Calculated properties

Y3Mg2Al in P-3m1 was studied in r2SCAN, where its formation energy equals -0.24 eV per atom.
B₂Cs₄O₅ in Cm was studied in r2SCAN, where its formation energy equals -2.16 eV per atom.
Au₂CaMg in R3̄m was studied in r2SCAN, where its formation energy equals -0.70 eV per atom.
half-Heusler CdLiP in F4̄3m was studied in vdW-DF-cx, where its formation energy equals -0.46 eV per atom.
Cu₆Sn₅Y₃ in Immm was studied in r2SCAN, where its formation energy equals -0.43 eV per atom.
Within r2SCAN, AlPd₂ in Pnma is found to have a formation energy of -0.83 eV per atom.
PtSc₃Zn₂ in P3̄m1 was studied in r2SCAN, where its formation energy equals -0.74 eV per atom.
ordered PbS₀.₅Se₀.₂₅Te₀.₂₅ in Cm was studied in r2SCAN, where its formation energy equals -0.62 eV per atom.
CaMnSb₃ in Pbcm was studied in r2SCAN, where its formation energy equals -0.50 eV per atom.
SnTe₆Ti₂ in C2/m was studied in r2SCAN+rVV10, where its formation energy equals -0.58 eV per atom.
Within rev-vdW-DF2, O₁₀Ra in P4/mmm is found to have a formation energy of -0.44 eV per atom.
Within r2SCAN, Co₇Ta₆ μ phase is found to have a formation energy of -0.14 eV per atom.